When CuAg2 [I4/mmm] is calculated with r²SCAN, the mean atomic volume is 15.4 Å3/atom. When B3N2Sb [P-4m2] is calculated with vdW-DF3-opt1, the mean atomic volume is 9.6 Å3/atom.